Formula & Symmetry & Functional & Result \\
\hline
Ir$_{5}$Os$_{4}$ & I4/mmm & r2SCAN & unit-cell volume (Z = 2) 254.3 Å³ \\
VNb$_{3}$Ta$_{4}$ & P4/mmm & r2SCAN & conventional cell volume (Z = 1) 140.7 Å³ \\
SeP$_{2}$O$_{6}$F$_{2}$ & P$\bar{3}$ & BEEF-vdW & volume of the conventional unit cell (Z = 1) 150.9 Å³ \\
Ru$_{2}$MoTi & P4/mmm & r2SCAN & volume of the unit cell (Z = 1) 58.20 Å³; volume per atom 14.55 Å³ \\
ordered Ta$_{0.5}$Nb$_{0.5}$N & P$\bar{3}$m1 & PBE & unit cell volume 86.61 Å³; number of atoms in the cell 8; volume per atom 10.83 Å³ \\
InZnCuO$_{3}$ & P3m1 & rev-vdW-DF2 & unit cell volume (Z = 1) 68.80 Å³; volume per atom 11.47 Å³ \\
Ta$_{2}$Se$_{3}$ & P2$_{1}$/m & PBEsol & cell volume (Z = 2) 193.9 Å³ \\
In$_{4}$ZnCdO$_{8}$ & F$\bar{4}$3m & PBE & cell volume 778.8 Å³; number of formula units Z 4 \\
ThSi2-type barium digermanide & I4$_{1}$/amd & PBE & cell volume 344.4 Å³; number of atoms in the cell 12 \\
tetragonal double perovskite GaSr$_{2}$SbO$_{6}$ & - & MACE-MPA-0 (machine-learned potential) & unit cell volume 254.2 Å³; number of formula units Z 2; volume per atom 12.71 Å³ \\
RuAu$_{2}$O$_{6}$ & Ccce & r2SCAN & unit cell volume (36 atoms) 500.4 Å³ \\
MoSi2-type CuHf$_{2}$ & I4/mmm & vdW-DF-cx & unit cell volume (Z = 2) 108.7 Å³; volume per atom 18.11 Å³ \\